{"compound": "bcc Au", "method": "vdW-DF3-opt2", "unit cell volume [Å³]": 35.10, "number of atoms in the cell": 2}
{"compound": "hexagonal MgV2B6", "space_group": "P6/mmm", "method": "TPSS", "unit cell volume (Z = 1) [Å³]": 73.36}
{"compound": "orthorhombic K2O2", "space_group": "Cmce", "method": "r2SCAN+rVV10", "unit cell volume [Å³]": 294.7, "number of formula units Z": 4}
{"compound": "monoclinic Pb2SnSeTe2", "space_group": "Cm", "method": "PBEsol", "unit cell volume (24 atoms) [Å³]": 742.6}
{"compound": "tetragonal Zr2SiGeO8", "space_group": "I-4", "method": "SevenNet-l3i5 (machine-learned potential)", "unit cell volume (24 atoms) [Å³]": 252.0, "volume per atom [Å³]": 10.50}
{"compound": "monoclinic Mo2S3Se", "space_group": "P21/m", "method": "rev-vdW-DF2", "unit cell volume [Å³]": 222.6, "number of formula units Z": 2}
{"compound": "tetragonal ordered HgS0.75Se0.25", "space_group": "P-4m2", "method": "r²SCAN", "unit cell volume (8 atoms) [Å³]": 217.1}
{"compound": "monoclinic ZnSnO2", "space_group": "P21/m", "method": "PBEsol", "unit cell volume (Z = 2) [Å³]": 118.9}
{"compound": "rhombohedral Ba3Er2O6", "space_group": "R-3c", "method": "HSE06", "unit cell volume (hexagonal axes, 66 atoms) [Å³]": 1156}
{"compound": "cubic SrCa3Po4", "space_group": "Pm-3m", "method": "r²SCAN", "unit cell volume [Å³]": 291.5, "number of formula units Z": 1}
{"compound": "orthorhombic RbBaBr3", "space_group": "Pmmn", "method": "MACE-MPA-0 (machine-learned potential)", "unit cell volume (Z = 2) [Å³]": 421.2}
{"compound": "hexagonal RbSc4Se5", "space_group": "P-6m2", "method": "r2SCAN+rVV10", "unit cell volume (Z = 1) [Å³]": 227.2}
{"compound": "orthorhombic KLaTi2O6", "space_group": "Imm2", "method": "HSE06", "unit cell volume [Å³]": 236.2, "number of formula units Z": 2}
{"compound": "tetragonal MgAl2SiP4", "space_group": "I-4", "method": "r²SCAN", "unit cell volume (Z = 2) [Å³]": 330.7}
{"compound": "CsK2BP2", "space_group": "I4/mmm", "method": "r2SCAN+rVV10", "unit cell volume (Z = 2) [Å³]": 401.8, "volume per atom [Å³]": 33.48}
{"compound": "hexagonal Ti3AuN", "space_group": "P63/mmc", "method": "PET-OMat-S (machine-learned potential)", "unit cell volume (10 atoms) [Å³]": 142.1}